DFT results

Within rVV10, natrotantite (Na2Ta4O11) is found to have a cell volume (hexagonal axes) of 1271 Å³, a number of atoms in the cell of 102 and a volume per atom of 12.46 Å³.
cubic VRhSn (space group F-43m, cubic) was studied in r2SCAN, where its cell volume equals 218.3 Å³ and its number of atoms in the cell equals 12.
Within PBEsol, EuLaPd2Sb2 (space group P-3m1) is found to have a cell volume of 146.3 Å³ and a number of atoms in the cell of 6.
Within PBE, orthorhombic CsNi4S4 (space group Cmmm, orthorhombic) is found to have a cell volume (18 atoms) of 420.3 Å³.
monoclinic GaAlAs2 (space group Cm, monoclinic) was studied in CHGNet 0.3.0 (machine-learned potential), where its cell volume (32 atoms) equals 757.9 Å³.
Hf2Nb2Al3 (space group P6/mmm) was studied in HSE06, where its cell volume equals 125.1 Å³ and its number of formula units Z equals 1.
tetragonal TiAg3 (space group I4/mmm, tetragonal) was studied in r2SCAN, where its cell volume equals 136.2 Å³ and its number of atoms in the cell equals 8.
rhombohedral ScNbC2 (space group R-3m, rhombohedral) was studied in r2SCAN, where its cell volume (hexagonal axes) equals 141.2 Å³ and its number of formula units Z equals 3.
Within r2SCAN, orthorhombic Co2Ni (space group Cmcm, orthorhombic) is found to have a cell volume of 127.1 Å³, a number of atoms in the cell of 12 and a volume per atom of 10.59 Å³.
Sr15Cu8GaIr8O48 (space group P1) was studied in r2SCAN+U, where its cell volume (80 atoms) equals 988.8 Å³.
Within MACE-MPA-0 (machine-learned potential), tetragonal Pb3ZrHf2O9 (space group P4/mmm, tetragonal) is found to have a cell volume of 218.2 Å³ and a number of atoms in the cell of 15.
Within PET-OMat-S (machine-learned potential), Ba2ZnAl (space group P4/mmm) is found to have a cell volume (4 atoms) of 142.2 Å³.
cubic Ta (space group Im-3m, cubic) was studied in MS2, where its cell volume (2 atoms) equals 35.14 Å³.
Zr8NiPtAl2 (space group P422) was studied in PBEsol, where its cell volume (Z = 1) equals 235.1 Å³ and its volume per atom equals 19.59 Å³.
Within r2SCAN, monoclinic CuMgMn3O8 (space group C2/m, monoclinic) is found to have a cell volume of 278.2 Å³ and a number of formula units Z of 2.
H2TaNbO6 (space group R3) was studied in PBE+U, where its cell volume (hexagonal axes) equals 275.7 Å³ and its number of formula units Z equals 3.